We ran r²SCAN on Zr4Nb4Ni (Cmc21) and found that its relative width of the superconducting gap distribution on the Fermi surface in r2SCAN, with any spin-orbit coupling correction is 31 %, its clean-limit λ_L (r2SCAN, SOC-corrected where applicable) is 94 nm, its intrinsic coherence length ξ_0 is 17 nm, its electron–phonon coupling constant times mean square phonon energy (r2SCAN, including any spin–orbit correction) is 226 meV² and its ω_log (r2SCAN, with any SOC correction) is 11.9 meV.